Calculated properties

Nd2O2S (space group P-3m1) was studied in MACE-MPA-0 (machine-learned potential), where its conventional cell volume (Z = 1) equals 93.30 Å³.
Au₂HgSiS₂Se₂ (space group Fmm2, #42) was studied in LDA, where its volume of the conventional unit cell (Z = 4) equals 724.3 Å³.
La₂Au₄Ga₃Sn (space group P-4m2, #115) was studied in r²SCAN, where its cell volume V equals 217.3 Å³ and its number of atoms in the cell equals 10.
Within r²SCAN, CaCu₄Zn₄ (space group I4/m, #87) is found to have a unit cell volume (18 atoms) of 292.3 Å³ and a volume per atom of 16.24 Å³.
Sc₂YGa₂N₅ (space group R3m, #160) was studied in r²SCAN, where its cell volume (hexagonal axes, 30 atoms) equals 337.5 Å³.
Within r²SCAN, CsCdP₃O₉ (space group Pnma, #62) is found to have a unit-cell volume of 920.1 Å³ and a number of formula units Z of 4.
tetraindium tritelluride (In₄Te₃) (space group Pnnm, #58) was studied in HSE, where its cell volume V (28 atoms) equals 930.2 Å³ and its volume per atom equals 33.22 Å³.
MgZnCdO₃ (space group P1, #1) was studied in HSE, where its cell volume V (12 atoms) equals 158.1 Å³.
Within GGA-PBE, Nb₄Al₂CN (space group P-3m1, #164) is found to have a conventional cell volume (8 atoms) of 115.9 Å³ and a volume per atom of 14.48 Å³.
Within r²SCAN+SOC, SrLiSi (space group P6₃/mmc, #194) is found to have a unit cell volume (6 atoms) of 150.3 Å³.
CsZn₄Bi₃ (space group P4/mmm, #123) was studied in PET-MAD-S 1.6 (machine-learned potential), where its conventional cell volume equals 237.8 Å³ and its number of formula units Z equals 1.
PtAuSe₄ (space group C2/m, #12) was studied in r²SCAN+rVV10, where its unit-cell volume (12 atoms) equals 247.2 Å³ and its volume per atom equals 20.60 Å³.
Within r²SCAN, Zn₃Mo₂N₄ (space group R-3m, #166) is found to have a cell volume (hexagonal axes, Z = 3) of 305.6 Å³.
In₃GaN₄ (space group Pmn2₁, #31) was studied in r²SCAN, where its unit-cell volume equals 230.7 Å³, its number of atoms in the cell equals 16 and its volume per atom equals 14.42 Å³.
Cd₄Zn₂Se₅Te (space group Cm, #8) was studied in HSE, where its unit cell volume equals 671.2 Å³ and its number of atoms in the cell equals 24.
Ba₅Zr₂P₃ (space group P-6m2, #187) was studied in r²SCAN, where its unit cell volume (40 atoms) equals 1747 Å³.